DFT results

r2SCAN meta-GGA run on BaYCu₂Ge₂ (P3̄m1) finished: B0 = 68 GPa
r2SCAN meta-GGA run on CoAl₄ (Cmmm) finished: B0 = 119 GPa
rVV10 run on RuNiZnGa (F4̄3m) finished: B0 = 168 GPa
r2SCAN meta-GGA run on TiMnRu₂ (Fm3̄m) finished: B0 = 213 GPa
r2SCAN meta-GGA run on Ti₄AuZnN₂ (P6̄m2) finished: B0 = 169 GPa
r2SCAN+rVV10 run on Y₄SnGeTe₂ (I4̄m2) finished: B0 = 63 GPa
r2SCAN meta-GGA run on YScPt₂ (P2₁/m) finished: B0 = 113 GPa
r2SCAN meta-GGA run on ThWO4(TeO3) (P21/c) finished: B0 = 101 GPa
r2SCAN meta-GGA run on Y₃Mg₃Ag₂ (P6̄2m) finished: B0 = 54 GPa
r2SCAN meta-GGA run on LaMg₄Pd₂ (P4₂/mnm) finished: B0 = 62 GPa
r2SCAN meta-GGA run on Cu₇Ge (P2₁/m) finished: B0 = 154 GPa
DFT (PBEsol) run on Zr₃Ti₂NbN₆ (C2/m) finished: B0 = 284 GPa
HSE06 hybrid DFT run on wurtzite MgO finished: B0 = 123 GPa; vs measured: MgO (rock-salt, Fm-3m): bulk modulus = 167 GPa (extrapolated to the athermal limit)
r2SCAN meta-GGA run on Bi2CdO6 (P321) finished: B0 = 121 GPa
r2SCAN meta-GGA run on Fe2Ni3Pd3 (Pmmm) finished: B0 = 194 GPa
r2SCAN meta-GGA run on Zr27O11 (P321) finished: B0 = 147 GPa
r2SCAN meta-GGA run on Pd₂Se₃ (R3̄c) finished: B0 = 101 GPa
r2SCAN meta-GGA run on Sc₂TiN₃ (I4/mmm) finished: B0 = 235 GPa
r2SCAN meta-GGA run on Pd₃AuAl₄ (R3) finished: B0 = 161 GPa
DFT (PBEsol) run on Cs₂CaCl₂I₂ (I4/mmm) finished: B0 = 16 GPa
r2SCAN+rVV10 run on PtSe2O5 (C2/c) finished: B0 = 28 GPa
DFT (PBEsol) run on MoSiC₂ (P4̄m2) finished: B0 = 217 GPa
MACE-MPA-0 (machine-learned potential) run on Mg₃Pt₄Ga (P4/mmm) finished: B0 = 130 GPa
r2SCAN meta-GGA run on Sc₆AgGa₅ (Cmmm) finished: B0 = 86 GPa
DFT (PBEsol) run on Ni₃Cu₃Sn₂ (Pmmm) finished: B0 = 163 GPa
r2SCAN meta-GGA run on YIr₂Si (I4₁/amd) finished: B0 = 189 GPa
r2SCAN meta-GGA run on Rh₂(SO₄)₃ (R3̄) finished: B0 = 74 GPa
r2SCAN meta-GGA run on CuZnAl4 (I41/amd) finished: B0 = 93 GPa
r2SCAN meta-GGA run on Pd₃PtBi₂ (Immm) finished: B0 = 122 GPa
r2SCAN meta-GGA run on Y4FeGe8 (Pmm2) finished: B0 = 79 GPa
r2SCAN meta-GGA run on ZrAuSn₂ (P4/nmm) finished: B0 = 103 GPa
r2SCAN+U run on NiTcSb₂O₆ (C2/c) finished: B0 = 89 GPa